First-principles data

formula; symmetry; method; L* (CIELAB colour); color coordinate a*; colour coordinate b*; C* value in CIELAB color space
PtCuGa4; P4/mmm; DFT-r2SCAN; 83; 5; 5; 7
TiVIr2; P4/mmm; DFT-r2SCAN; 81; -1; -1; 2